First-principles data

Formula  Space group  System  Theory  Result
orthorhombic Mn1 N3 U2  Immm, no. 71  (001) surface, outermost layer N, subsurface U  r²SCAN  change in distance of the outermost N atoms from the slab midplane on relaxation -0.01 Å
orthorhombic ordered Hg$_{0.75}$Cd$_{0.25}$Se  Pmn2$_{1}$, no. 31  (110) surface, outermost layer CdSe, subsurface HgSe  r²SCAN+rVV10  change in distance of the outermost Cd atoms from the slab midplane on relaxation -0.69 Å; change in distance of the outermost Se atoms from the slab midplane on relaxation 0.18 Å
monoclinic B2 Mg1 O5 Sr1  P2$_{1}$/c, no. 14  (10$\bar{1}$) surface, outermost layer half a plane of Sr, subsurface Mg, O, O, O, B$_{4}$O$_{4}$, O, O, O, Mg and 2 Sr  r²SCAN  change in distance of the outermost Sr atoms from the slab midplane on relaxation -0.27 Å
rock-salt hafnium nitride  Fm$\bar{3}$m, no. 225  (100) surface, outermost layer HfN, subsurface HfN  r²SCAN  change in distance of the outermost Hf atoms from the slab midplane on relaxation -0.11 Å; change in distance of the outermost N atoms from the slab midplane on relaxation 0.07 Å
monoclinic F1 O4 P1 W1  C2/c, no. 15  (11$\bar{1}$) surface, outermost layer O, subsurface P  r²SCAN+U  change in distance of the outermost O atoms from the slab midplane on relaxation 0.13 Å
rhombohedral Ba1 C2 O6 Zn1  R$\bar{3}$, no. 148  (01$\bar{1}$2) surface, outermost layer O, subsurface C, O, O and BaZn  r²SCAN  change in distance of the outermost O atoms from the slab midplane on relaxation -1.44 Å
orthorhombic Ge2 Mg1 Sr3  Ibam, no. 72  (010) surface, outermost layer Sr, subsurface Ge  r²SCAN  change in distance of the outermost Sr atoms from the slab midplane on relaxation -0.13 Å
orthorhombic La6 P4 Si1  Cmcm, no. 63  (001) surface, outermost layer half a plane of LaSi, subsurface La  r²SCAN+rVV10  change in distance of the outermost La atoms from the slab midplane on relaxation -0.05 Å; change in distance of the outermost Si atoms from the slab midplane on relaxation -0.72 Å